Computed values

Calculations on hexagonal Ca3CuGa3Si2 (P-62m) with DFT-r2SCAN yield an interband ε2 (0.5 eV) of 7.7, an interband ε2 (0.75 eV) of 11, an interband ε2 (1 eV) of 37, an interband ε2 (1.25 eV) of 38, an interband ε2 (1.5 eV) of 32 and an interband ε2 (2 eV) of 39.
Calculations on cubic Mn5GaS8 (F-43m) with DFT-r2SCAN yield an interband ε2 (0.5 eV) of 25, an interband ε2 (0.75 eV) of 22, an interband ε2 (1 eV) of 7.2, an interband ε2 (1.25 eV) of 1.8, an interband ε2 (1.5 eV) of 4.6 and an interband ε2 (2 eV) of 2.7.
With DFT-r2SCAN, we obtain for Ag2Au4Zn9 (P-3m1) an interband ε2 (0.5 eV) of 62, an interband ε2 (0.75 eV) of 39, an interband ε2 (1 eV) of 34, an interband ε2 (1.25 eV) of 32, an interband ε2 (1.5 eV) of 32 and an interband ε2 (2 eV) of 21.
With DFT-r2SCAN, we obtain for hexagonal MgWB4 (P6/mmm) an interband ε2 (3 eV) of 15 and an interband ε2 (5 eV) of 9.5.
With DFT-r2SCAN, we obtain for tetragonal SrMg8Ga4 (I4/mmm) an interband ε2 (3 eV) of 9.2 and an interband ε2 (5 eV) of 2.2.
With DFT-r2SCAN, we obtain for Pd5Zn4In (P4/mmm) an interband ε2 (0.5 eV) of 54, an interband ε2 (0.75 eV) of 31, an interband ε2 (1 eV) of 21, an interband ε2 (1.25 eV) of 13, an interband ε2 (1.5 eV) of 9.0 and an interband ε2 (2 eV) of 6.5.
Calculations on orthorhombic Ag6Zn5Ga (Cmmm) with DFT-r2SCAN yield an interband ε2 (0.5 eV) of 61, an interband ε2 (0.75 eV) of 15, an interband ε2 (1 eV) of 7.9, an interband ε2 (1.25 eV) of 6.6, an interband ε2 (1.5 eV) of 6.6 and an interband ε2 (2 eV) of 13.
With DFT-r2SCAN, we obtain for tetragonal BaMgCuSn2 (I-4m2) an interband ε2 (0.5 eV) of 20, an interband ε2 (0.75 eV) of 12, an interband ε2 (1 eV) of 8.6, an interband ε2 (1.25 eV) of 19, an interband ε2 (1.5 eV) of 18 and an interband ε2 (2 eV) of 16.